First-principles data

At the HSE06+D3 level, trigonal HfPtSSe3 [P3m1] ((0001)-plane biaxial strain: +1.5%) shows a strain perpendicular to the (0001) plane of -1.398 %.

According to PBEsol, trigonal MgS2SeZn2 [P3m1] ((0001)-plane biaxial strain: +1%) has a strain perpendicular to the (0001) plane of -0.711 %.

According to PBEsol, trigonal AlBN2 [P3m1] ((0001)-plane biaxial strain: -0.75%) has a strain perpendicular to the (0001) plane of 0.267 %.

According to r2SCAN, rhombohedral CdGaSbTe [R3m] ((0001)-plane biaxial strain: +0.75%) has a strain perpendicular to the (0001) plane of -0.417 %.

According to r2SCAN, trigonal CGaTaTi [P-3m1] ((0001)-plane biaxial strain: -1.5%) has a strain perpendicular to the (0001) plane of 1.006 %.

At the HSE06 level, NaAgYInI6 [R3] (+2% biaxial strain in the (0001) plane) shows a strain perpendicular to the (0001) plane of -2.146 %.